Simulation summary

* GaSe on WS2: HSE06 with r2SCAN's spin-orbit shift calculated bandgap of WS2 2.04 eV, calculated bandgap of GaSe 2.98 eV
* Mo0.5W0.5Te2/HfSeS van der Waals heterostructure: HSE06 with r2SCAN's spin-orbit shift calculated bandgap of HfSeS 1.41 eV, calculated bandgap of Mo0.5W0.5Te2 1.29 eV
* CaFI/phosphorene van der Waals heterostructure: HSE06 with r2SCAN's spin-orbit shift calculated bandgap of phosphorene 1.55 eV, calculated bandgap of CaFI 5.25 eV
* BiITe/antimonene van der Waals heterostructure: HSE06 with r2SCAN's spin-orbit shift calculated bandgap of antimonene 1.47 eV, calculated bandgap of BiITe 1.17 eV
* gallium(II) sulfide/cadmium iodide van der Waals heterostructure: HSE06 with r2SCAN's spin-orbit shift calculated bandgap of CdI2 3.12 eV, calculated bandgap of GaS 3.30 eV